First-principles data

β-tellurium(I) iodide
functional: r²SCAN+rVV10
cell volume V: 619.7 Å³
number of atoms in the cell: 16
volume per atom: 38.73 Å³

BiAlB$_{2}$O$_{6}$ (space group C2, No. 5)
functional: HSEsol
cell volume V: 274.8 Å³
number of atoms in the cell: 20

NbMo3 (space group P2/m)
functional: PET-OMAD-S (machine-learned potential)
cell volume V: 63.20 Å³
number of atoms in the cell: 4

InZnAg (space group P4/nmm, No. 129)
functional: r²SCAN
cell volume V (6 atoms): 115.0 Å³

Pd$_{2}$BaS$_{4}$ (space group P2$_{1}$/m, No. 11)
functional: r²SCAN
cell volume V: 314.0 Å³
number of formula units Z: 2

Ti2MnSi2 (space group P4/mbm)
functional: r²SCAN
cell volume V (10 atoms): 145.0 Å³

CrB-type YGe (space group Cmcm)
functional: PBEsol
cell volume V (8 atoms): 176.0 Å³

TaLaCa$_{2}$O$_{6}$ (space group C2/m, No. 12)
functional: r²SCAN
cell volume V: 285.8 Å³
number of formula units Z: 2

Al$_{12}$NbTi$_{3}$ (space group Im$\bar{3}$m, No. 229)
functional: SevenNet-0 (machine-learned potential)
cell volume V: 505.1 Å³
number of atoms in the cell: 32

MoNi4 (space group I4/m)
functional: r²SCAN
cell volume V (Z = 2): 113.3 Å³

Ba2Cu3O5 (space group Immm)
functional: r²SCAN
cell volume V: 275.4 Å³
number of atoms in the cell: 20

Ru5Al2In (space group Cmmm)
functional: PET-OMat-S (machine-learned potential)
cell volume V (16 atoms): 234.9 Å³
volume per atom: 14.68 Å³

FeMo$_{4}$Nd$_{9}$ (space group P6$_{3}$/mmc, No. 194)
functional: PBE
cell volume V (28 atoms): 734.2 Å³

rhombohedral graphite (carbon) (space group R$\bar{3}$m, No. 166)
functional: rev-vdW-DF2
cell volume V (hexagonal axes): 52.08 Å³
number of atoms in the cell: 6
volume per atom: 8.681 Å³

CoRbO$_{2}$ (space group Cmcm, No. 63)
functional: r²SCAN+rVV10
cell volume V (Z = 4): 302.6 Å³

PdPt5 (space group P-6m2)
functional: AM05
cell volume V (Z = 1): 89.46 Å³
volume per atom: 14.91 Å³

KAlGeO4 (space group I-4)
functional: r²SCAN+D3(BJ)-ATM
cell volume V (Z = 2): 222.4 Å³
volume per atom: 15.89 Å³

SnCu$_{2}$STe$_{2}$ (space group Imm2, No. 44)
functional: PET-OMat-S (machine-learned potential)
cell volume V: 315.0 Å³
number of formula units Z: 2

C$_{6}$H$_{14}$N$_{2}$O$_{10}$ (space group P$\bar{1}$, No. 2)
functional: rVV10
cell volume V (Z = 1): 266.7 Å³

SnTlK$_{2}$Cl$_{5}$ (space group Cmc2$_{1}$, No. 36)
functional: r²SCAN+rVV10
cell volume V (36 atoms): 1047 Å³

W3MoS2Se6 (space group P3m1)
functional: PET-OMat-S+D3(BJ) (machine-learned potential)
cell volume V: 231.8 Å³
number of formula units Z: 1
volume per atom: 19.32 Å³

BiLa$_{4}$SbS$_{2}$ (space group P2/m, No. 10)
functional: r²SCAN+rVV10
cell volume V: 241.4 Å³
number of atoms in the cell: 8

VHfGe$_{4}$ (space group C2/m, No. 12)
functional: PBEsol
cell volume V (Z = 2): 191.5 Å³

Al$_{2}$NiLi (space group Fm$\bar{3}$m, No. 225)
functional: LDA
cell volume V (Z = 4): 193.1 Å³
volume per atom: 12.07 Å³